Calculated properties

compound, symmetry, system, method, remark, result
Ti4ZrCu, P4/mmm, -, SevenNet-l3i5 (machine-learned potential), doubtful: it relaxed to a cell whose proportions differ from the given one's by over 8%; without LO-TO splitting, maximum zone-center phonon frequency (no LO-TO splitting) 205 cm-1
Sc6Ge2PSe3, C2/m, -, r2SCAN, -, reflectivity at 450 nm 35 %; reflectivity at 550 nm 39 %; reflectivity at 633 nm 43 %; reflectivity at 650 nm 43 %
Co11Lu3B4, P6/mmm, -, r2SCAN, -, distance to the convex hull 31 meV/atom; E_coh per atom 5.30 eV per atom; D_calc 9.78 g cm⁻³
AuK2P, Cmcm, -, HSE06 + SOC, -, intrinsic a-axis conductivity per unit relaxation time (σa/τ) at T = 900 K 0.00076 ×10¹⁸ per Ω m s; undoped conductivity σ along lattice vector b divided by scattering time τ at 900 K 0.00081 ×10¹⁸ per Ω m s; ratio of c-axis electrical conductivity to relaxation time at 900 K without doping 0.0044 ×10¹⁸ per Ω m s
Sn3GaZr5, P63/mcm, -, "Eliashberg theory (on r²SCAN's linear response, with PBEsol's spin-orbit correction)", -, "r2SCAN electronic specific heat coefficient γ, including any spin-orbit correction 19.71 mJ/(mol K²); anisotropic Eliashberg Tc (r2SCAN, with any spin-orbit correction) 0.5 K; r2SCAN e-ph coupling parameter λ (incl. SOC correction, if any) 0.43; Tc (iso. Eliashberg, r2SCAN, incl. any SOC correction) 0.4 K; r2SCAN London penetration depth λL in the clean limit, including any SOC correction 87 nm; intrinsic coherence length ξ0 (r²SCAN, SOC-corrected where applicable) 657 nm"
Ti3Sb, I4/mcm, -, r2SCAN, -, D_calc 6.05 g cm⁻³; formation energy with respect to competing phases 78 meV/atom; E_coh per atom 4.52 eV per atom; DOS at the Fermi level 0.72 per eV per atom
amorphous Sn52In38Zn10 oxide, -, -, r²SCAN+rVV10, a learned potential made the glass, electronic dielectric constant 4.40; relative permittivity εr (static) 17.5
TiAtCl2, Amm2, -, r²SCAN+U+rVV10, -, distance to the convex hull 0.0 meV/atom; D_calc 4.31 g cm⁻³; DFT+SOC formation energy -1.398 eV per atom
ZnSiSb2, I-42d, "Sb-on-Zn antisite defect, in the growth that favours it most", r²SCAN+rVV10 with HSE06 band edges, further charges may be stable, formation energy at the VBM for charge state +3 1.75 eV; formation energy at the VBM for charge state +2 1.57 eV; formation energy at the VBM for charge state +1 1.72 eV; formation energy at the VBM for charge state 0 2.48 eV; formation energy at the VBM for charge state -1 3.06 eV; formation energy at the VBM for charge state -2 4.27 eV
WZn3N4, I-42m, -, PET-OMAD-S (machine-learned potential), -, lowest zone-centre optic mode frequency (negative when imaginary) 137.6 cm-1; isotropic average of the lattice thermal conductivity tensor at 300 K 36.19 W/m·K; lattice thermal conductivity perpendicular to the c axis at 300 K 37.01 W/m·K; lattice thermal conductivity κL along c at 300 K 34.54 W/m·K; direction-averaged lattice contribution to the thermal conductivity at 300 K with every element isotopically pure 39.93 W/m·K
Cr2Sr2OSe2F2, I4/mmm, -, r2SCAN, -, Vzz(Se) -0.94 ×10²¹ V/m²; ηQ(Se) 0.00; Vzz(F) 0.74 ×10²¹ V/m²; ηQ(F) 0.00
antiperovskite Ca3GeN, -, -, r2SCAN, -, Vzz(Ca) -9.25 ×10²¹ V/m²; ηQ(Ca) 0.00; magnitude of the Ca quadrupole coupling constant 9.12 MHz; max. NQR freq. (Ca) 1.95 MHz; Vzz(Ge) 0.00 ×10²¹ V/m²; Vzz(N) 0.00 ×10²¹ V/m²
AgCuBaSb2, I-4m2, -, r²SCAN+rVV10, -, CIELAB lightness 75; color coordinate a* 1; b* coordinate in CIELAB colour space 0.00; C* 1
TaFeSr2O6, P21/c, -, r²SCAN+U, -, Vzz(Ta) 1.70 ×10²¹ V/m²; ηQ(Ta) 0.59; magnitude of the Ta quadrupole coupling constant 131 MHz; max. NQR freq. (Ta) 27.0 MHz
InNi6Te2, I4mm, -, r2SCAN, -, mean Bader basin volume V_Bader of Ni 12.2 Å^3; mean Bader basin volume V_Bader of In 14.5 Å^3; mean Bader basin volume V_Bader of Te 24.3 Å^3
W3VTa2, P4/mmm, -, HSE06, -, atomic volume 16.0 Å³ per atom